First-principles data

compound	space group	method	remark	result
AgBaF6	C2/m, monoclinic	DFT-LDA	doubtful	unit cell volume 219.4 Å³; number of atoms in the cell 16; volume per atom 13.71 Å³
Ruddlesden-Popper Ba4O10Pb3	-	GGA-PBEsol	-	volume of the unit cell (Z = 2) 558.0 Å³